{"formula": "silver fluoride (Ag₂F₃)", "sg": "C2/c", "xc": "r²SCAN", "CV at 50 K [J/(mol K)]": 46.5, "CV at 100 K [J/(mol K)]": 77.5, "CV at 200 K [J/(mol K)]": 105.0, "CV at 298 K [J/(mol K)]": 114.5, "CV at 600 K [J/(mol K)]": 122.0, "CV at 1000 K [J/(mol K)]": 123.5}
{"formula": "Ca6Cd2As2S5", "sg": "R-3m", "xc": "r2SCAN, harmonic", "ω_upper/ω_lower of the lowest phonon gap (r2SCAN, 1 if none)": 1, "zero-point energy (r2SCAN) [meV per atom]": 31.8, "phonon entropy at 298 K calculated with r2SCAN [J/(mol K)]": 488}
{"formula": "La-Ga-Bi compound LaGaBi₂", "sg": "P6/mmm", "xc": "r2SCAN+rVV10", "CV at 50 K [J/(mol K)]": 58.8, "CV at 100 K [J/(mol K)]": 84.4, "CV at 200 K [J/(mol K)]": 95.2, "CV at 298 K [J/(mol K)]": 97.6, "CV at 600 K [J/(mol K)]": 99.2, "CV at 1000 K [J/(mol K)]": 99.6}
{"formula": "LaAlO3", "sg": "Imma", "xc": "GGA-PBEsol", "lowest zone-center optical phonon frequency (negative if imaginary) [cm^-1]": 40.41, "average linear CTE at 300 K [ppm/°C]": 8.223, "overall Grueneisen parameter (T = 300 K)": 1.673, "isobaric heat capacity at 300 K [J/(mol K)]": 95.35, "entropy S at T = 298.15 K [J/(mol K)]": 90.20, "observed": "La2Al2O6 (R-3c): heat capacity 185.29 J/(mol K) (298 K); LaAlO3 (perovskite, R-3c): linear thermal expansion coefficient 10 10⁻⁶/K (pseudocubic cell)"}
{"formula": "scandium cobalt arsenide (Sc₂CoAs)", "sg": "Amm2", "xc": "r²SCAN", "energy above the hull (EAH) [meV per atom]": 89, "cohesive energy [eV per atom]": 4.77, "total density of states (TDOS) at EF [per eV per atom]": 0.28, "Sommerfeld parameter γ from the bare DOS at EF [mJ/(mol K²)]": 2.64, "ρ [g/cc]": 5.25}
{"formula": "calcium palladium nitride (CaPdN)", "sg": "P4₂/mmc", "xc": "r²SCAN", "energy above the hull (EAH) [meV per atom]": 54, "cohesive energy [eV per atom]": 4.28, "total density of states (TDOS) at EF [per eV per atom]": 0.41, "Sommerfeld parameter γ from the bare DOS at EF [mJ/(mol K²)]": 2.91, "ρ [g/cc]": 5.34}
{"formula": "zirconium tin phosphide (Zr₅Sn₃P)", "sg": "P6₃/mcm", "xc": "r²SCAN", "CV at 50 K [J/(mol K)]": 63.0, "CV at 100 K [J/(mol K)]": 144.0, "CV at 200 K [J/(mol K)]": 197.1, "CV at 298 K [J/(mol K)]": 211.5, "CV at 600 K [J/(mol K)]": 221.4, "CV at 1000 K [J/(mol K)]": 223.2}
{"formula": "LaCo2AsN", "sg": "Cmcm", "case": "(100) surface, 3.7 Å film", "xc": "PBEsol+DMFT", "electronic heat capacity coefficient [mJ/(mol K²)]": 44.245}
{"formula": "mercury cobalt fluoride (HgCoF₂)", "sg": "R-3m", "xc": "r2SCAN+U+rVV10", "energy above the hull (EAH) [meV per atom]": 144, "total density of states (TDOS) at EF [per eV per atom]": 0.11, "Sommerfeld parameter γ from the bare DOS at EF [mJ/(mol K²)]": 1.04, "ρ [g/cc]": 7.08, "SOC-corrected formation energy [eV per atom]": -1.601}
{"formula": "ZnSc2S4", "sg": "Fd-3m", "xc": "r²SCAN", "S_vib(50 K) [J/(mol K)]": 11.9, "S_vib(100 K) [J/(mol K)]": 49.7, "S_vib(200 K) [J/(mol K)]": 128.8, "S_vib(298 K) [J/(mol K)]": 188.3, "S_vib(600 K) [J/(mol K)]": 303.8, "S_vib(1000 K) [J/(mol K)]": 391.3}
{"formula": "cryolite-type Na₃AlH₆", "xc": "r²SCAN", "S_vib(50 K) [J/(mol K)]": 11, "S_vib(100 K) [J/(mol K)]": 43, "S_vib(200 K) [J/(mol K)]": 103, "S_vib(298 K) [J/(mol K)]": 151, "S_vib(600 K) [J/(mol K)]": 266, "S_vib(1000 K) [J/(mol K)]": 374}
{"formula": "barium strontium manganese sulfide (BaSrMnS₃)", "sg": "Pnma", "xc": "r2SCAN+rVV10", "CV at 50 K [J/(mol K)]": 45.0, "CV at 100 K [J/(mol K)]": 94.2, "CV at 200 K [J/(mol K)]": 130.2, "CV at 298 K [J/(mol K)]": 140.4, "CV at 600 K [J/(mol K)]": 147.0, "CV at 1000 K [J/(mol K)]": 148.8}
{"formula": "La2CuN", "sg": "Cmcm", "xc": "r²SCAN", "energy above the hull (EAH) [meV per atom]": 73, "cohesive energy [eV per atom]": 4.92, "total density of states (TDOS) at EF [per eV per atom]": 0.48, "Sommerfeld parameter γ from the bare DOS at EF [mJ/(mol K²)]": 4.52, "ρ [g/cc]": 6.89}
{"formula": "Mg-Hf-Rh-Pd compound MgHfRhPd", "sg": "F-43m", "xc": "r²SCAN", "energy above the hull (EAH) [meV per atom]": 55, "cohesive energy [eV per atom]": 5.18, "total density of states (TDOS) at EF [per eV per atom]": 0.51, "Sommerfeld parameter γ from the bare DOS at EF [mJ/(mol K²)]": 4.76, "ρ [g/cc]": 10.42, "SOC-corrected formation energy [eV per atom]": -0.779}
{"formula": "bismuth copper oxide (BiCu₂O₄)", "sg": "I4₁/a", "xc": "r²SCAN", "CV at 50 K [J/(mol K)]": 28.0, "CV at 100 K [J/(mol K)]": 64.4, "CV at 200 K [J/(mol K)]": 115.5, "CV at 298 K [J/(mol K)]": 140.7, "CV at 600 K [J/(mol K)]": 164.5, "CV at 1000 K [J/(mol K)]": 170.8}
{"formula": "NiPt", "case": "(001) film, about 8 Å thick", "xc": "PBEsol+DMFT", "electronic heat capacity coefficient [mJ/(mol K²)]": 15.052}